First-principles data

DFT-PBEsol run on orthorhombic NaSr₂Pb₂B₃N₆ (space group Fmmm) finished: cell volume V (56 atoms) = 845.9 Å³
MACE-MPA-0 (machine-learned potential) run on orthorhombic SnPb₅Cd₂Se₂Te₆ (space group Fmmm) finished: conventional cell volume (64 atoms) = 2059 Å³
DFT-PBEsol run on Ta3WB4 (space group Pm) finished: unit-cell volume = 86.88 Å³, number of atoms in the cell = 8
DFT-PBEsol run on tetragonal Fe₃Co₂Ni₇ (space group P4̄m2) finished: unit cell volume = 127.0 Å³, number of formula units Z = 1
SevenNet-l3i5 (machine-learned potential) run on L12 MnPt₃ finished: cell volume = 60.89 Å³, number of formula units Z = 1, volume per atom = 15.22 Å³
DFT (r2SCAN) run on rhombohedral SrRh₂Cu (space group R3m) finished: cell volume (hexagonal axes) = 252.8 Å³, number of atoms in the cell = 12
SCAN run on cubic AuAg₂Sn (space group Fm3̄m) finished: volume of the conventional unit cell = 300.6 Å³, number of formula units Z = 4
rigid-ion Morse (force field) run on cubic CaTiO3 (space group Pm-3m) finished: unit-cell volume (Z = 1) = 56.97 Å³
MACE-MPA-0 (machine-learned potential) run on monoclinic Mn₅Au₇ (space group C2/m) finished: unit cell volume = 405.2 Å³, number of atoms in the cell = 24
PET-OMat-S (machine-learned potential) run on tetragonal CsK₃In₆ (space group I4mm) finished: conventional cell volume = 792.6 Å³, number of formula units Z = 2, volume per atom = 39.63 Å³
DFT (r2SCAN) run on cubic VMnOs₂ (space group Fm3̄m) finished: unit cell volume (16 atoms) = 217.1 Å³, volume per atom = 13.57 Å³
PBE+U run on monoclinic Gd₅In₂Bi₆ (space group P2/m) finished: volume of the unit cell = 799.8 Å³, number of atoms in the cell = 26
DFT (r2SCAN) run on pyrochlore In₂Ge₂O₇ finished: unit-cell volume (88 atoms) = 924.0 Å³
SevenNet-l3i5 (machine-learned potential) run on monoclinic Ge₂Bi₂STe₄ (space group Cm) finished: unit cell volume (18 atoms) = 604.0 Å³
MS2 run on cubic Mg (space group Im3̄m) finished: conventional cell volume (2 atoms) = 45.14 Å³
MS2 run on trigonal HfZrSi₂C₄ (space group P3m1) finished: cell volume = 104.8 Å³, number of formula units Z = 1, volume per atom = 13.10 Å³